First-principles data

Q: What does HSE06 give for C6H16I2N2Pd [C2/c, monoclinic]?
A: The conduction-band effective mass is 1.14 m_e.

Task: estimate the r2SCAN result for Cu4NiSi2S7 [P1, triclinic].
Answer: occupied S 3p band centre relative to the VBM -4.54 eV

Q: What does r2SCAN give for Sr5Ag2Ga [I4/mcm, tetragonal]?
A: The main component Vzz of the EFG tensor at Ag is -5.31 ×10²¹ V/m² and the asymmetry parameter η of the Ag EFG tensor is 0.62.

Task: estimate the r2SCAN result for BaCr2As2 [I4/mmm].
Answer: magnitude of CQ(Cr) 7.15 MHz, highest pure quadrupole resonance frequency of chromium 3.58 MHz, main component Vzz of the EFG tensor at As 5.69 ×10²¹ V/m², asymmetry parameter η of the As EFG tensor 0.00, magnitude of CQ(As) 42.8 MHz and highest pure quadrupole resonance frequency of arsenic 21.4 MHz

Task: estimate the r²SCAN+rVV10 shifted to the HSE06 gap result for ordered Mg0.25Zn0.75Te [I-42m, tetragonal].
Answer: long-wavelength limit of the optical refractive index n∞ 2.61, optical permittivity ε_opt 6.79, refractive index at a wavelength of 589 nm 2.84, long-wavelength birefringence 0.002, optical birefringence at 589 nm 0.001 and threshold energy for direct absorption of 1 per micrometer 2.49 eV

Task: estimate the r2SCAN result for Mg3MnN3 [Cmcm].
Answer: n(Mn 3d) per atom summed over filled states 5.4, occupied Mn 3d band centre relative to the VBM -2.88 eV, n(N 2p) per atom summed over filled states 4.7 and occupied N 2p band centre relative to the VBM -3.63 eV

Task: estimate the HSE06 result for the Si 2p3/2 core level of β-Sr2SiO4 [P21/c].
Answer: binding energy relative to the valence band maximum 97.92 eV

Task: estimate the HSE06 result for Co4CdInGe4 [C2/m, monoclinic].
Answer: density of states within about 0.4 eV of the Fermi energy 0.409 states/eV per atom